Simulation summary

[r2SCAN] Mn2Ni5Zn2 (C2/m): N_3d(EF) of Mn in states/(eV·Mn atom) = 0.24, N_3d(EF) of Ni in states/(eV·Ni atom) = 0.44, N_3d(EF) of Zn in states/(eV·Zn atom) = 0.007